{"compound": "F₈MgZn₃", "space_group": "Immm, #71", "method": "HSE06+BSE", "binding energy E_bind of the lowest momentum-direct exciton [eV]": 1.404, "index of refraction at 589 nm (excitons included)": 1.550}
{"compound": "cubic CaZrF6", "space_group": "Fm-3m", "method": "HSE06+BSE", "binding energy E_bind of the lowest momentum-direct exciton [eV]": 3.725, "EX (lowest bright state) [eV]": 6.349, "index of refraction at 589 nm (excitons included)": 1.464}
{"compound": "carbon diselenide (CSe₂)", "space_group": "P4₂/mnm, #136", "method": "G0W0+BSE", "binding energy E_bind of the lowest momentum-direct exciton [eV]": 1.478, "EX (lowest bright state) [eV]": 2.915, "index of refraction at 589 nm (excitons included)": 2.124}
{"compound": "La₂O₄Pb", "space_group": "Fd3̄m, #227", "system": "using the BaLa₂O₄ cell parameters", "method": "HSE06+BSE", "remark": "doubtful", "binding energy E_bind of the lowest momentum-direct exciton [eV]": 0.559, "EX (lowest bright state) [eV]": 3.543, "index of refraction at 589 nm (excitons included)": 2.293}
{"compound": "wolframite indium niobate", "method": "HSE06+BSE", "binding energy E_bind of the lowest momentum-direct exciton [eV]": 0.551, "EX (lowest bright state) [eV]": 4.525, "index of refraction at 589 nm (excitons included)": 2.314}
{"compound": "Na₄O₅Se", "space_group": "I4, #79", "system": "using the Na₄TeO₅ cell parameters", "method": "HSE06+BSE", "binding energy E_bind of the lowest momentum-direct exciton [eV]": 2.250, "EX (lowest bright state) [eV]": 2.516}
{"compound": "wolframite-type gallium tantalate", "system": "+1.2% (001) biaxial strain", "method": "G0W0+BSE", "remark": "doubtful: the k-points may have missed a band edge, or a crossing of bands", "binding energy E_bind of the lowest momentum-direct exciton [eV]": 0.568}
{"compound": "CuLuO₂", "space_group": "P6₃/mmc, #194", "method": "HSE06+BSE", "remark": "doubtful", "binding energy E_bind of the lowest momentum-direct exciton [eV]": 0.836, "index of refraction at 589 nm (excitons included)": 2.354}
{"compound": "strontium orthovanadate (Sr₃V₂O₈)", "space_group": "C2, #5", "system": "-0.8% (001) biaxial strain", "method": "HSE06+BSE", "binding energy E_bind of the lowest momentum-direct exciton [eV]": 1.879, "EX (lowest bright state) [eV]": 3.898, "index of refraction at 589 nm (excitons included)": 2.008}
{"compound": "K3SF", "space_group": "Pm-3m", "method": "G0W0+BSE", "binding energy E_bind of the lowest momentum-direct exciton [eV]": 0.689, "EX (lowest bright state) [eV]": 3.926, "onset energy of strong light absorption (abs. coeff. 10/μm) [eV]": 3.750, "reflectivity at 589 nm [%]": 8.832, "index of refraction at 589 nm": 1.846}